Computed values

With HSE06 with independent particles, at long wavelengths, we obtain for BaLa2MnS5 (space group No. 140) (wavelength: 193) a static refractive index (HSE06, independent-particle approximation) of 2.43 and a HSE06 independent-particle birefringence in the long-wavelength limit of 0.001.
Calculations on the (0001) surface of ScHf (space group P-6m2) with r²SCAN yield a surface energy σ of 1.71 J/m².
With rVV10, we obtain for ZrHfS3Te (space group No. 156) (+1% (0001) biaxial strain, out-of-plane dimension fixed) a lowest zone-centre optic mode frequency (negative when imaginary) of 17.28 cm-1.
With LDA+U, we obtain for DyTi2Co2 (space group I4/mmm) a net magnetic moment μ of 1.04 μ_B/atom.
Calculations on La8As3PSe4 (space group No. 166) with r²SCAN+rVV10 yield a formation energy of -2.11 eV per atom.
Calculations on Tl2MgTe2 (space group No. 72) with r²SCAN+rVV10 yield a main component Vzz of the EFG tensor at Te of -6.94 ×10²¹ V/m² and a tellurium electric field gradient (EFG) asymmetry parameter of 0.74.
With r²SCAN+rVV10 with HSE06 band edges, we obtain for a vacant S site in Cd2SeS (space group No. 115) (at the chemical potential limit most favorable to the defect) a defect formation energy at mid-gap of 1.09 eV.
With HSE, we obtain for a Hf atom occupying a Ga lattice site neighboring an Al atom occupying a Ga lattice site in monoclinic Ga2O3 (remark: shallow levels aren't counted) a charge state stable across the entire band gap of 1 e.
With HSE, we obtain for Cs5AmO6 (space group C2/m) a theoretical band gap of 1.88 eV.
With r²SCAN, we obtain for a neutral Ti vacancy in Ti3NiAl2O (space group Fd-3m) (Ti-rich) a formation energy before geometry optimization of 2.91 eV and a change in net magnetic moment of 0.0 μB.
With r²SCAN, we obtain for Ti2Ni2PdPtAl2 (space group No. 115) a 450 nm reflectance of 47 %, a 550 nm reflectance of 47 %, a 633 nm reflectance of 42 % and a 650 nm reflectance of 42 %.
With r²SCAN+rVV10 shifted to the HSE06 gap, we obtain for Na5SbS4Cl2 (space group No. 38) a refractive index along the a axis at 589 nm of 1.90, a refractive index along the b axis at 589 nm of 1.93 and a refractive index at 589 nm for light polarized along c of 1.95.